Computed values

trigonal Ge2Bi2Te5, -0.8% biaxial strain in the (0001) plane
functional: LDA
remark: doubtful
CBM effective mass: 0.09 mₑ

C14H10ClN3Pd (space group C2/c)
functional: r²SCAN+rVV10
CBM effective mass: 6.00 mₑ

Li3AcBi2 (space group P-3m1)
functional: HSE06
CBM effective mass: 0.26 mₑ

LuCdPO (space group R-3m)
functional: TASK
CBM effective mass: 0.38 mₑ

hafnium tin oxide (Hf3Sn2O10) (space group R-3m)
functional: PBEsol
CBM effective mass: 0.47 mₑ

ThGeO4 (thorium germanate) (space group I4_1/amd)
functional: r2SCAN
CBM effective mass: 0.55 mₑ

Zn7S2Se3Te2 (space group R3m)
functional: PBEsol
CBM effective mass: 0.10 mₑ

TlCa2TaO6 (space group R3)
functional: r2SCAN
CBM effective mass: 0.71 mₑ